| Crystal | Symmetry | Theory | Result |
|---|---|---|---|
| NaB15 | Imma, orthorhombic | B3LYP | conventional cell volume (Z = 4) 508.2 Å³ |
| Zn5S3Se2 | R-3m, rhombohedral | PET-MAD-S 1.6 (machine-learned potential) | conventional cell volume (hexagonal axes) 515.4 Å³; number of atoms in the cell 30 |
| VP2O7 | C2/c | r²SCAN+U | conventional cell volume (Z = 4) 484.0 Å³; volume per atom 12.10 Å³ |
| delafossite YCuO2 | R-3m | PET-OMAD-S (machine-learned potential) | conventional cell volume (hexagonal axes) 180.6 Å³; number of formula units Z 3 |